{"formula": "hcp Li", "xc": "DFT (PBEsol)", "unit cell volume (2 atoms) [Å³]": 40.13, "volume per atom [Å³]": 20.07}
{"formula": "Zn2STe", "sg": "#156", "xc": "HSE06 hybrid DFT", "unit cell volume [Å³]": 292.0, "number of atoms in the cell": 12, "volume per atom [Å³]": 24.33}
{"formula": "HfTiSe4", "sg": "#115", "xc": "MACE-MPA-0 (machine-learned potential)", "unit cell volume (6 atoms) [Å³]": 137.0}
{"formula": "Be2Pd3", "sg": "#69", "xc": "r2SCAN meta-GGA", "unit cell volume [Å³]": 238.3, "number of atoms in the cell": 20, "volume per atom [Å³]": 11.91}
{"formula": "In2Ga3PAs4", "sg": "#160", "xc": "r2SCAN meta-GGA", "unit cell volume (hexagonal axes, 30 atoms) [Å³]": 734.5}
{"formula": "LuNi2B2C", "sg": "#139", "xc": "SCAN+rVV10", "unit cell volume [Å³]": 123.0, "number of formula units Z": 2}
{"formula": "Th3ScPb3Bi", "sg": "#156", "xc": "r2SCAN meta-GGA", "unit cell volume (Z = 1) [Å³]": 264.8}
{"formula": "antifluorite Li2O", "xc": "r2SCANh", "unit cell volume (12 atoms) [Å³]": 94.68}